DFT results

Compound & Symmetry & System & Functional & Remark & Result & experiment \\
\hline
NbCoAs & Pnma & - & r²SCAN & - & shear modulus μ 96.9 GPa; elastic modulus (E) 253 GPa; transverse contraction ratio 0.30; D$_{calc}$ 9.01 g/cc; hydrostatic bulk modulus 213 GPa; universal elastic anisotropy (A$_U$) 0.21 & - \\
Fe3Rh2 & P4/mmm & - & r²SCAN & - & unscreened Drude plasma energy 4.96 eV; smallest principal Drude plasma energy ħω_p 4.72 eV; first (lowest) plasmon energy 8.70 eV; solar energy absorption of an opaque layer 40 %; light transmittance τ$_v$ of a 10 nm layer 15 %; spectral extent of optical hyperbolicity 0.00 eV & - \\
ZrB2 on 6H-SiC(000-1) & - & - & r²SCAN & - & γ$_{int}$ 1.42 J m-2 & - \\
TiCu$_3$O$_4$ & Cm & - & WC & - & electronic density of states near the Fermi level (within about 0.4 eV) 0.508 states/eV per atom & - \\
ScZn2SbS5O & P1 & - & SCAN+rVV10 & doubtful: it includes the strain energy of another functional's geometry & formation energy -1.1 eV atom⁻¹ & - \\
BaGaGe & P63/mmc & - & r²SCAN & - & formation energy -0.7 eV atom⁻¹ & - \\
Sr2ZrIrO6 & Fm-3m & - & r²SCAN & - & unscreened Drude plasma energy 2.17 eV; first (lowest) plasmon energy 1.05 eV; width of the transparency window above the plasmon 2.23 eV; solar energy absorption of an opaque layer 80 %; light transmittance τ$_v$ of a 10 nm layer 96 %; average interband dielectric loss factor ε″ over the 800–2500 nm band 0.20 & - \\
ZnSe$_2$O$_5$ & Pbcn & T/K = 600 & r²SCAN & - & median free path of the heat carriers 6.3 nm; median phonon group velocity (heat-carrying modes) 2.1 km s⁻¹; median lifetime of heat-carrying phonons 2.8 ps & - \\
YInS$_3$ & P2$_1$/m & holes & HSE06 + SOC & - & (PF/τ)_max (300 K) 8.4 ×10¹⁰ W/(m K² s); (PF/τ)_max (600 K) 15 ×10¹⁰ W/(m K² s) & - \\
CsTiP2O7 & P21/c & - & HSE & - & calculated min. direct gap 3.09 eV & - \\
TiGeAs & P4/nmm & - & r²SCAN & - & ε$_2$ at 3 eV excluding the intraband (Drude) term 28; ε$_2$ at 5 eV excluding the intraband (Drude) term 13 & - \\
LaAl0.75Sc0.25O3/LaAlO3 on LaAlO3(001) & - & - & a dielectric-dependent hybrid + SOC & - & valence band discontinuity ΔE$_v$ (positive if higher in LaAl$_{0.75}$Sc$_{0.25}$O$_3$) 0.0927 eV; calculated E$_g$(LaAl$_{0.75}$Sc$_{0.25}$O$_3$) 5.46 eV; calculated E$_g$(LaAlO$_3$) 5.68 eV & - \\
Zr$_3$V$_3$C & Fd$\bar{3}$m & single silicon impurity atom & r²SCAN & it replaces V; with a chemical potential of 0.0 eV for the replaced atom & heat of solution ΔH$_{sol}$ from the pure element -2.26 eV & - \\
CuIn4SnS8 & R3m & - & r²SCAN & metallic, and in good metals electrons carry most of the heat & bulk/shear modulus ratio 2.87; P-wave velocity V$_P$ 4.69 km s⁻¹; shear-wave speed c$_s$ 2.29 km s⁻¹; Debye sound velocity v$_D$ 2.57 km s⁻¹; θ$_{Debye}$ 272 K; glass limit of κ$_{lat}$ 0.65 W m-1 K-1 & - \\
bonshtedtite (Na$_3$Fe(CO$_3$)(PO$_4$)) & - & - & r2SCAN+U & - & magnetic moment per atom 0.0 μ_B/atom & - \\
alpha-Co$_3$Sn$_2$ & - & (100) facet, terminated by Sn over Co & r²SCAN & - & isotropic surface stress f (tensile positive) 2.3 N/m & - \\
MgLaPt2P2 & P-3m1 & on the lattice of MgLaNi2P2 & vdW-DF-C09 & - & calculated E$_g$ 0.0 eV & - \\
rock-salt PuSb & - & biaxial ε$_∥$ = +1.5%, (001) plane & r²SCAN & - & electronic density of states near the Fermi level (within about 0.2 eV) 1.337 states/eV per atom; ⟨v$_F$⟩ 1.528 10⁵ m/s; spin polarization near the Fermi level 98.01 %; highest spin moment of any atom 4.944 μB; strain energy E$_s$ -18.26 meV per atom; avg. in-plane stress (+ = tension) 2.011 GPa & unstrained PuSb (Fm-3m): ordered moment 0.63 μB (for Pu) \\
Sc3InS6 & R3 & - & r2SCAN shifted to the HSE06 gap & - & calculated blueshift of the absorption onset from the bandgap 0.44 eV; E$_{onset}$ (direct absorption, α = 10/μm) 3.05 eV; direct-transition absorption coefficient α(589 nm) 0.00 per μm; ideal solar cell efficiency for a 0.5 μm thick absorber with direct absorption only 5.3 % & - \\
Y$_3$GaO$_6$ & Cmc2$_1$ & - & a search for surface states (r2SCAN) & - & calculated band gap of the surface at the semilocal level 4.06 eV & - \\
SrMnSnBr6 & P-31c & - & HSE & - & calculated E$_g$ 3.5 eV & - \\
AlCr7O12 & P3 & (0001) surface & r2SCAN+U & - & surface energy σ 1.7 J m-2 & - \\
Gd0.5Er0.5VO4 & I41/amd & random alloy & r²SCAN & - & formation energy -3.3 eV atom⁻¹ & - \\
Co2V3W(PO4)6 & P1 & - & r2SCAN+U & - & nearest-neighbour bond length d(P–O) 1.49 Å; nearest-neighbour bond length d(W–O) 1.91 Å; nearest-neighbour bond length d(V–O) 1.92 Å; nearest-neighbour bond length d(Co–O) 2.09 Å & - \\
MnNi$_2$Ir$_6$ & P$\bar{1}$ & - & r²SCAN & - & calculated E$_g$ 0.0 eV & - \\
L10 CoNi & P4/mmm & (110) surface, 10.3 Å film & WC & - & magnetic moment per atom 1.2 μ_B/atom & - \\
Y$_3$Zn$_4$Al$_7$ & C2/m & - & r²SCAN & - & formation energy -0.5 eV atom⁻¹ & - \\
Eu$_2$ZnNiO$_6$ & P2$_1$/c & - & r2SCAN+U & - & N$_v$ at 300 K 1.1e+21 per cm³; energy offset ΔE to the next same-spin valence band 0.00 eV; splitting between the highest spin-up and highest spin-down valence states 0.27 eV & - \\
La$_4$Al$_6$O$_{15}$ & C2/c & - & r²SCAN & - & formation energy -3.4 eV atom⁻¹ & - \\
CaYHf$_8$C$_3$N$_7$ & P2/m & - & r²SCAN & - & D$_{calc}$ 11.37 g/cc; energy relative to competing phases 6 meV per atom; atomisation energy per atom 7.41 eV atom⁻¹; density of states at the Fermi level 0.18 per eV per atom & - \\
La$_2$RhCuGe$_4$ & Amm2 & - & SevenNet-0 (machine-learned potential) & - & volume per atom 21 Å³ per atom & - \\
Nd$_2$O$_2$Te(103) deposited on tetragonal BaTiO$_3$(210) & - & - & r2SCAN+rVV10 & - & interfacial work of separation 1.79 J m-2; shortest distance across the interface 1.95 Å; interface dipole (ID) 0.267 eV & - \\